Computed values

| compound | space group | case | theory | remark | result |
|---|---|---|---|---|---|
| La<sub>2</sub>BC | C2/m | - | r²SCAN+rVV10 | - | elastic constant (C11) 49.5 GPa; elastic constant (C12) 24.2 GPa; elastic constant (C13) 14.8 GPa; elastic constant (C22) 80.1 GPa; elastic constant (C23) 12.7 GPa; elastic constant (C33) 136 GPa |
| TcPbO<sub>4</sub>Br | C2/m | - | r²SCAN+rVV10 shifted to the HSE06 gap | - | onset of direct absorption at 1 per μm 2.88 eV; theoretical onset above band gap 0.21 eV; onset of direct absorption at 10 per μm 3.10 eV; direct absorption at 589 nm 0.00 per μm; efficiency of an ideal solar cell 0.5 μm thick by direct absorption 5.9 % |
| Tl/AlN(0001) interface | - | - | r²SCAN with HSE06 band edges | this method failed its lab check | electron barrier 1.54 eV; hole barrier 4.07 eV |
| rubidium cyanamide | C2/m | - | DFT-r2SCAN | - | bulk modulus 30 GPa |
| monazite-type bismuth orthophosphate | P2<sub>1</sub>/c | O self-interstitial (O<sub>i</sub>), in the growth regime where the defect forms most readily | r²SCAN with HSE06 band edges | further charges may be stable | formation energy with Fermi level at valence band top (charge +2) 1.03 eV; formation energy with Fermi level at valence band top (charge +1) 2.08 eV; formation energy with Fermi level at valence band top (charge 0) 3.11 eV; formation energy with Fermi level at valence band top (charge -1) 6.22 eV; formation energy with Fermi level at valence band top (charge -2) 8.52 eV |
| ullmannite-type IrSbSe | - | Se-site S (SSe), in the growth regime where the defect forms most readily | r²SCAN with HSE06 band edges | - | formation energy with Fermi level at valence band top (charge 0) 0.10 eV |
| Hg<sub>6</sub>Ba | Pnma | - | DFT-r2SCAN | - | states at the Fermi level per eV per atom of its element (Ba 5d) 0.92; states at the Fermi level per eV per atom of its element (Hg 5d) 0.008 |
| Sc<sub>4</sub>SiCBi | Cmcm | - | DFT-r2SCAN | - | nearest neighbours (Sc–C) 2.21 Å; nearest neighbours (Sc–Si) 2.92 Å; nearest neighbours (Sc–Bi) 2.93 Å |
| PaMn2Si2C | P4/mmm | - | DFT-r2SCAN | - | sizes of spin moments (with spin-orbit coupling, Mn) 2.29 μB |
| NpCsSe<sub>2</sub> | P6<sub>3</sub>/mmc | - | r²SCAN+rVV10 | - | magnetisation 0.34 T |
| V2MoCu | Fm-3m | - | SG4 | - | lowest optical phonon at the zone centre (negative if imaginary) 182.4 cm⁻¹ |
| Ni<sub>2</sub>Zr<sub>2</sub>Si<sub>3</sub> | Cmcm | - | DFT-r2SCAN | - | resistivity times mean free path along worst axis 66.8 ×10⁻¹⁶ Ω m² |
| SnCdCu<sub>2</sub>Te<sub>3</sub>S | Cm | electrons in the conduction band | r²SCAN+SOC | The undoped crystal's own electrons and holes change the coefficient by 10 μV/K or more up to 10¹⁸ per cm³ at 300 K, up to 10¹⁹ at 600 K and up to 10¹⁹ at 900 K, and the second set's often at heavier doping and lower temperature too. Those values hang on the gap, and on giving electrons and holes the same relaxation time. r2SCAN usually makes a gap too narrow. HSE06 gives these bands a gap of 0.62 eV | highest power factor over relaxation time (300 K) 2.7 ×10¹⁰ W/(m K² s); highest power factor over relaxation time (600 K) 9.2 ×10¹⁰ W/(m K² s); highest power factor over relaxation time (900 K) 18 ×10¹⁰ W/(m K² s) |
| GaMg<sub>2</sub>CuSe<sub>4</sub> | I-42m | Ga on the Mg site (GaMg), in the growth regime where the defect forms most readily | r²SCAN with HSE06 band edges | further charges may be stable | formation energy with Fermi level at valence band top (charge +1) -1.03 eV; formation energy with Fermi level at valence band top (charge -1) 3.27 eV |
| MoSnScO<sub>6</sub> | P4<sub>2</sub>nm | - | r²SCAN+U | - | elastic constant (C11) 273 GPa; elastic constant (C12) 183 GPa; elastic constant (C13) 156 GPa; elastic constant (C33) 395 GPa; elastic constant (C44) 103 GPa; elastic constant (C66) 198 GPa |
| In<sub>5</sub>Pd<sub>3</sub>Ba<sub>2</sub> | Ibam | - | DFT-r2SCAN | - | electrons per atom (filled shells, Ba 5p) 6.0; band centre from the Fermi level (filled shells, Ba 5p) -13.69 eV; electrons per atom (filled shells, Pd 4d) 9.4; band centre from the Fermi level (filled shells, Pd 4d) -2.88 eV; electrons per atom (filled shells, In 5s) 1.3; band centre from the Fermi level (filled shells, In 5s) -5.43 eV |